crystal	space group	method	result
P5 Sr1	Pnma	DFT (r2SCAN)	electric field gradient (EFG) V_zz at strontium nuclei -3.07 ×10²¹ V/m²; (V_xx − V_yy)/V_zz at the Sr site 0.39; abs(C_Q) for Sr 22.6 MHz; position of the highest-frequency peak in the strontium NQR spectrum 3.72 MHz
C4H7CuNO5	P21/c	r2SCAN+rVV10	electric field gradient (EFG) V_zz at nitrogen nuclei -6.46 ×10²¹ V/m²; (V_xx − V_yy)/V_zz at the N site 0.48; abs(C_Q) for N 3.19 MHz; position of the highest-frequency peak in the nitrogen NQR spectrum 2.77 MHz; electric field gradient (EFG) V_zz at copper nuclei -13.3 ×10²¹ V/m²; (V_xx − V_yy)/V_zz at the Cu site 0.36
Pb1 Rb2 Te4 U1	P2/m	r2SCAN+rVV10	electric field gradient (EFG) V_zz at lead nuclei 4.43 ×10²¹ V/m²; (V_xx − V_yy)/V_zz at the Pb site 0.45
Rh14CuZn	P4/mmm	DFT (r2SCAN)	electric field gradient (EFG) V_zz at copper nuclei 1.10 ×10²¹ V/m²; (V_xx − V_yy)/V_zz at the Cu site 0.00; abs(C_Q) for Cu 5.85 MHz; position of the highest-frequency peak in the copper NQR spectrum 2.92 MHz; electric field gradient (EFG) V_zz at zinc nuclei 0.46 ×10²¹ V/m²; (V_xx − V_yy)/V_zz at the Zn site 0.00
Hf6PdSn2	P-62m	DFT (r2SCAN)	electric field gradient (EFG) V_zz at palladium nuclei 17.5 ×10²¹ V/m²; (V_xx − V_yy)/V_zz at the Pd site 0.00; abs(C_Q) for Pd 279 MHz; position of the highest-frequency peak in the palladium NQR spectrum 83.8 MHz; electric field gradient (EFG) V_zz at tin nuclei 13.3 ×10²¹ V/m²; (V_xx − V_yy)/V_zz at the Sn site 0.00
Na5 P2 Rb1	Immm	r2SCAN+rVV10	electric field gradient (EFG) V_zz at rubidium nuclei 7.36 ×10²¹ V/m²; (V_xx − V_yy)/V_zz at the Rb site 0.07; abs(C_Q) for Rb 23.7 MHz; position of the highest-frequency peak in the rubidium NQR spectrum 11.9 MHz; electric field gradient (EFG) V_zz at phosphorus nuclei 2.42 ×10²¹ V/m²; (V_xx − V_yy)/V_zz at the P site 0.50
Al1 Ga2 Mg4	P-1	DFT (r2SCAN)	electric field gradient (EFG) V_zz at aluminum nuclei 1.47 ×10²¹ V/m²; (V_xx − V_yy)/V_zz at the Al site 0.30; abs(C_Q) for Al 5.21 MHz; position of the highest-frequency peak in the aluminum NQR spectrum 1.54 MHz
Ge4 La2 Mn1 Pd3	P-4m2	DFT (r2SCAN)	electric field gradient (EFG) V_zz at lanthanum nuclei 4.39 ×10²¹ V/m²; (V_xx − V_yy)/V_zz at the La site 0.04; abs(C_Q) for La 21.8 MHz; position of the highest-frequency peak in the lanthanum NQR spectrum 4.68 MHz; electric field gradient (EFG) V_zz at manganese nuclei -0.22 ×10²¹ V/m²; (V_xx − V_yy)/V_zz at the Mn site 0.00
Cl6 Cs1 Pb1 Sc1	P312	r2SCAN+rVV10	electric field gradient (EFG) V_zz at cesium nuclei -3.24 ×10²¹ V/m²; (V_xx − V_yy)/V_zz at the Cs site 0.00; abs(C_Q) for Cs 0.268 MHz; position of the highest-frequency peak in the cesium NQR spectrum 0.058 MHz; electric field gradient (EFG) V_zz at lead nuclei 6.39 ×10²¹ V/m²; (V_xx − V_yy)/V_zz at the Pb site 0.00
C14H26CdN2O14S2	P-1	r2SCAN+rVV10	electric field gradient (EFG) V_zz at sulfur nuclei -1.43 ×10²¹ V/m²; (V_xx − V_yy)/V_zz at the S site 0.40; abs(C_Q) for S 2.39 MHz; position of the highest-frequency peak in the sulfur NQR spectrum 1.23 MHz
O9 P2 U2	Cmce	r2SCAN+U	electric field gradient (EFG) V_zz at phosphorus nuclei 1.77 ×10²¹ V/m²; (V_xx − V_yy)/V_zz at the P site 0.97
MoRh6Ir2	C2/m	DFT (r2SCAN)	electric field gradient (EFG) V_zz at molybdenum nuclei 2.12 ×10²¹ V/m²; (V_xx − V_yy)/V_zz at the Mo site 0.26; abs(C_Q) for Mo 1.13 MHz; position of the highest-frequency peak in the molybdenum NQR spectrum 0.333 MHz